Sc3Rh4Sn (space group R-3m)
functional: r2SCAN
remark: elastically unstable
D_calc: 8.38 g/cm3

hexagonal indium monotelluride (InTe) (space group P6_3/mmc, hexagonal)
functional: r2SCAN
D_calc: 5.35 g/cm3
energy above the convex hull of competing phases: -53 meV/atom
cohesive energy per atom: 2.81 eV per atom
observed: InTe (I4/mcm): density = 6.29 g/cm³ (298 K)

hexagonal Nd2Co7B3 (space group P6/mmm, hexagonal)
functional: r2SCAN
D_calc: 8.49 g/cm3

ScS2 (space group P42/nmc)
functional: r2SCAN+rVV10
D_calc: 3.09 g/cm3
energy above the convex hull of competing phases: 289 meV/atom
cohesive energy per atom: 5.01 eV per atom
DOS(EF): 0.15 per eV per atom

amorphous Co0.69Fe0.17Ta0.14
functional: r2SCAN
remark: a learned potential made the glass; some cells are partly ordered
material density: 10.4 g/cm3

orthorhombic EuAl (space group Pmmn, orthorhombic)
functional: r2SCAN
D_calc: 5.52 g/cm3
energy above the convex hull of competing phases: -13 meV/atom
cohesive energy per atom: 3.24 eV per atom
DOS(EF): 0.72 per eV per atom

Mn3Co2Ge5 (space group P6/mmm)
functional: r2SCAN
D_calc: 7.41 g/cm3
energy above the convex hull of competing phases: 107 meV/atom
cohesive energy per atom: 3.92 eV per atom
DOS(EF): 0.35 per eV per atom

Tl4PbBi3 (space group Im-3m)
functional: r2SCAN
D_calc: 11.10 g/cm3
energy above the convex hull of competing phases: 131 meV/atom
cohesive energy per atom: 2.15 eV per atom
DOS(EF): 0.59 per eV per atom

rhombohedral CaS2C2O6Br6 (space group R-3, rhombohedral)
functional: rev-vdW-DF2
D_calc: 3.399 g/cm3
⟨dNN⟩: 1.735 Å
unit-cell parameter a: 5.917 Å
unit cell dimension c: 34.01 Å
average distance from the Br site to its first coordination shell: 1.948 Å

LuSc5Au6Sb8 (space group R3m)
functional: r2SCAN+rVV10
D_calc: 8.82 g/cm3
energy above the convex hull of competing phases: 90 meV/atom
cohesive energy per atom: 4.20 eV per atom
DOS(EF): 0.19 per eV per atom

Na3Zn2O4 (space group Pnnm)
functional: r2SCAN
D_calc: 3.96 g/cm3
energy above the convex hull of competing phases: 61 meV/atom
cohesive energy per atom: 3.38 eV per atom
DOS(EF): 0.39 per eV per atom

monoclinic Cu2CdSiTe2Se2 (space group C2, monoclinic)
functional: r2SCAN
D_calc: 5.64 g/cm3
energy above the convex hull of competing phases: 26 meV/atom
cohesive energy per atom: 3.23 eV per atom